Compound, Symmetry, Method, Result
NpReB4, Pbam, r2SCAN, unit cell volume 250.8 Å³; number of atoms in the cell 24
BIn₂O₁₂P₃, P6₃/m, r2SCANh, unit cell volume (36 atoms) 452.5 Å³
Ge₂Sn, I4₁/amd, PBEsol, unit cell volume 320.3 Å³; number of atoms in the cell 12
ClDyO₄Y₂, P4/mmm, SevenNet-0 (machine-learned potential), unit cell volume (Z = 1) 137.0 Å³
D022 tantalum trialuminide, -, PET-OMAD-S (machine-learned potential), unit cell volume 124.6 Å³; number of atoms in the cell 8; volume per atom 15.58 Å³
Cu₃F₆Fe, P-31m, r2SCAN, unit cell volume (Z = 1) 129.4 Å³
Cu₆ScY, P4/mmm, MACE-MPA-0 (machine-learned potential), unit cell volume (8 atoms) 123.0 Å³
AsIrSb, P2₁/c, PBEsol, unit cell volume 235.4 Å³; number of formula units Z 4; volume per atom 19.62 Å³
Zr2Te, C2/m, r2SCAN, unit cell volume 605.5 Å³; number of formula units Z 8; volume per atom 25.23 Å³
In2TeSe, P3m1, PET-OMat-S+D3(BJ) (machine-learned potential), unit cell volume (8 atoms) 257.3 Å³
Al₁₆Li₆Pt₇, Fm-3m, r2SCAN, unit cell volume (116 atoms) 1812 Å³; volume per atom 15.62 Å³
ordered Y₃Sc₀.₅Al₀.₅N₄, P2/m, MACE-MPA-0 (machine-learned potential), unit cell volume 217.8 Å³; number of atoms in the cell 16
AgCuIn, I4mm, rev-vdW-DF2, unit cell volume (Z = 2) 102.7 Å³
C₁₅H₂₀O₃, P2₁, r2SCAN+rVV10, unit cell volume (Z = 2) 646.0 Å³; volume per atom 8.500 Å³
Rb2PdCuCl6, Fm-3m, r2SCAN, unit cell volume (Z = 4) 940.0 Å³; volume per atom 23.50 Å³
Br₃GeLi, R3c, r2SCAN+rVV10, "unit cell volume (hexagonal axes, 30 atoms) 828.3 Å³"
ordered In₀.₇₅Ga₀.₂₅N, Pm, PBEsol, unit cell volume (16 atoms) 230.0 Å³; volume per atom 14.37 Å³
B₅CSi₄Ti₁₀, Pm, r2SCAN+D3(BJ), unit cell volume 261.1 Å³; number of atoms in the cell 20
iron(II) diphosphate (Fe₂P₂O₇), P-1, r2SCAN+U, unit cell volume 123.3 Å³; number of atoms in the cell 11; volume per atom 11.21 Å³
Mg₂S₄Sn, I-42m, SevenNet-0 (machine-learned potential), unit cell volume 360.3 Å³; number of atoms in the cell 14; volume per atom 25.73 Å³
SeTe₅Zn₆, P31m, r2SCAN, unit cell volume 330.8 Å³; number of atoms in the cell 12
C₂Nb₄Si, Cmcm, r2SCAN, unit cell volume (28 atoms) 381.9 Å³; volume per atom 13.64 Å³
CaLa₂O₆Zr, R-3, PBEsol, unit cell volume (hexagonal axes) 439.4 Å³; number of formula units Z 3
CuH₃Zn, Pm-3m, PET-OMat-S (machine-learned potential), unit cell volume (5 atoms) 43.46 Å³; volume per atom 8.692 Å³
MoPt₂W, Pmm2, r2SCAN, unit cell volume 60.75 Å³; number of formula units Z 1
TiSnSe4, P-3m1, HSE06+D3(BJ), unit cell volume 135.8 Å³; number of atoms in the cell 6
MgCdSSe, P3m1, r2SCAN, unit cell volume 103.0 Å³; number of formula units Z 1
trigonal thallous molybdate, -, r2SCAN, unit cell volume (14 atoms) 276.6 Å³
AgCuF₂Pb₂S₂, P-4m2, SevenNet-0 (machine-learned potential), unit cell volume (Z = 1) 147.7 Å³
Ir₃V₂, I4/mmm, HISS, unit cell volume (Z = 2) 138.2 Å³
AlGaTe₂, P-6m2, r2SCAN+D3(BJ), unit cell volume 246.8 Å³; number of formula units Z 2
GaIr₂Zn, Fm-3m, HSE06, unit cell volume (Z = 4) 217.8 Å³